First-principles data

HSE gives a tetragonal ZnBeGe2As4(001) slab (I-4, tetragonal) (a half-occupied layer of ZnGe termination above 2 As, from the bulk band edges) a conduction band minimum below the vacuum level of 3.27 eV.
GGA-PBEsol gives the neutral H interstitial (H_i) in tetragonal Zn2Ru2YC (P4/mmm, tetragonal) (24-atom host supercell, chemical potentials taken from the elemental phases) a formation energy of -0.12 eV.
r2SCAN+rVV10 shifted to the HSE06 gap predicts that triclinic SrCl6F2 (P-1, triclinic) has an optical absorption edge at 1 μm⁻¹ (direct transitions only) of 3.06 eV, a calculated offset of the absorption onset above the band gap of 0.03 eV, an optical absorption edge at 10 μm⁻¹ (direct transitions only) of 3.06 eV, a linear absorption coefficient (direct transitions, 589 nm) of 0.00 per μm and a photovoltaic efficiency limit of a 0.5 μm film from direct optical transitions of 3.9 %.
r²SCAN predicts that Pa2PbC (R-3m) has a mass per unit volume of 13.12 g/cm³, a decomposition energy ΔEd (compound minus competing phases) of -32 meV per atom, a cohesive energy Ec of 6.18 eV atom⁻¹ and a D(EF) of 0.60 per eV per atom.
r2SCAN+rVV10 predicts that P-3m1 BaMg2Sb2(10-11) on C2/c LuNbO4(110) has an ideal work of separation of 1.06 J/m^2, a shortest distance across the interface of 2.03 Å and an interfacial dipole energy of 1.37 eV.
r²SCAN predicts that cubic Ni20Zr3B6 (Fm-3m, cubic) has an unscreened Drude plasma energy of 2.55 eV, a solar-weighted absorptance of an optically thick sample of 42 %, a luminous transmittance of a 10 nm thick film of 21 % and an average interband ε₂ between 800 and 2500 nm of 40.
r²SCAN gives Zr2CoCu (P21/m) an electronic DOS at the Fermi energy of 0.65 per eV per atom.
r²SCAN gives rhombohedral GaYH6 (R-3m, rhombohedral) (+2% isotropic strain within the (0001) plane) an electronic DOS in a window of about ±0.2 eV centered on the Fermi energy of 0.064 states/eV per atom, a strain energy per atom of 3.599 meV per atom and an average of the two in-plane principal stresses (tension taken as positive) of 3.265 GPa.
r2SCAN+U gives MnOF (P-421m) a magnetization M of 1.33 μB per atom.
r2SCAN shifted to the HSE06 gap predicts that Sr2TmSbO6 (P21/c) (remark: 4f levels left out) has an optical absorption edge at 1 μm⁻¹ (direct transitions only) of 6.09 eV, a calculated offset of the absorption onset above the band gap of 0.40 eV, an optical absorption edge at 10 μm⁻¹ (direct transitions only) of 6.50 eV, a linear absorption coefficient (direct transitions, 589 nm) of 0.00 per μm and a photovoltaic efficiency limit of a 0.5 μm film from direct optical transitions of 0.0 %.
r²SCAN predicts that CaScIO6 (P-31c) has a magnitude of e²qQ/h at the Sc site of 18.4 MHz, a highest Sc NQR frequency of 3.95 MHz, an iodine electric field gradient (Vzz) of 0.91 ×10²¹ V/m², an EFG asymmetry parameter η at the I site of 0.00, a magnitude of e²qQ/h at the I site of 15.1 MHz and a highest I NQR frequency of 4.54 MHz.
optPBE-vdW gives NiCo3Ge3Si (R3) an electronic DOS in a window of about ±0.2 eV centered on the Fermi energy of 0.432 states/eV per atom.
r2SCAN+rVV10 predicts that monoclinic SrLi2Br4 (C2/m, monoclinic) has a mass per unit volume of 3.36 g/cm³, a decomposition energy ΔEd (compound minus competing phases) of 53 meV per atom and a cohesive energy Ec of 3.57 eV atom⁻¹.
HSE gives monoclinic TiNaCs2F6 (C2/m, monoclinic) a high-frequency dielectric constant of 2.21, a refractive index n of 1.49, a birefringence Δn of 0.004, a sub-gap reflectivity R of 0.038 and a clamped-ion polarisability of 12.1 Å³ per formula unit.
r2SCAN+SOC gives monoclinic C6H12O (Pc, monoclinic) a spin splitting ΔEVB of 0.00 meV and a conduction-band spin splitting of 0.00 meV.
r²SCAN predicts that trigonal PdRh2 (P-3m1, trigonal) has a width of the hyperbolic region of 0.00 eV and an average interband ε₂ between 800 and 2500 nm of 86.
r2SCAN+rVV10 gives orthorhombic BaB2Se4 (Cccm, orthorhombic) a nearest-neighbour B–Se distance of 2.06 Å and a nearest-neighbour Ba–Se distance of 3.33 Å.
r²SCAN gives tetragonal SnCdS2 (P4/mmm, tetragonal) a lowest zone-center optical phonon frequency (negative if imaginary) of 41.96 1/cm.
r2SCAN+rVV10 with HSE06 band edges gives P-6m2 WN(10-10) on I-4 InPS4(100) (remark: this method failed a lab check: a barrier's change between two metals on one substrate) an n-type Schottky barrier of 1.23 eV and a p-type Schottky barrier of 2.24 eV.
HSE predicts that tetragonal double perovskite WZnSr2O6 has a calculated bandgap of 4.71 eV.
r2SCAN+SOC gives tetragonal Zn4Rh5V (P4/mmm, tetragonal) a magneto-crystalline anisotropy energy density K_MCA of 0.12 MJ/m³, a magnetocrystalline anisotropy (MCA) of 0.099 meV per magnetic atom and a spin contribution to the magnetization of 0.07 T.
r2SCAN+rVV10 predicts that Tl(0001) on Zr-ended Zr2SnC(0001) (211 MAX structure) has an ideal work of separation of 2.65 J/m^2, an effective work of adhesion min(W_sep, 2γ_metal) of 0.94 J/m^2, an equilibrium contact angle of 0 ° and a metal–substrate distance of 2.52 Å.
r2SCAN+rVV10 gives orthorhombic TiP2S6(100) covered by orthorhombic Ir3Si4(100) a shortest distance across the interface of 2.13 Å and an interfacial dipole energy of -0.39 eV.
r2SCAN on a learned potential's paths gives Sr migration by the vacancy mechanism in SrBi2O6 (P-31m) (charge: 2, path: the easiest) a migration barrier Em of 2.44 eV.